At the GGA-PBEsol level, Sn2Ge6SeS3Te4 [Pm] shows a mixing enthalpy with respect to R3m SnGe₃Se₂Te₂ and R3m SnGe₃S₂Te₂ of 7.545 meV per atom.